Simulation summary

formula, space group, functional, result
ilmenite-type TlSbO₃, -, r²SCAN+rVV10, vibrational free energy (50 K) 60 meV/atom; vibrational free energy (100 K) 57 meV/atom; vibrational free energy (200 K) 42 meV/atom; vibrational free energy (298 K) 19 meV/atom; vibrational free energy (600 K) -87 meV/atom; vibrational free energy (1000 K) -282 meV/atom
KAg₂ZnF₅, No. 71, r2SCAN, field gradient Vzz (K) 1.48 ×10²¹ V/m²; field gradient's asymmetry (K) 0.54; quadrupole coupling size (K) 2.15 MHz; highest NQR line (K) 1.13 MHz; field gradient Vzz (Ag) 4.64 ×10²¹ V/m²; field gradient's asymmetry (Ag) 0.95